Simulation summary

Q: What does the study of a defect (r²SCAN, against HSE06's band edges) give for a calcium dopant on an yttrium site in Y3NbO7 (C2221)?
A: The dopant formation energy at mid-gap is 0.12 eV.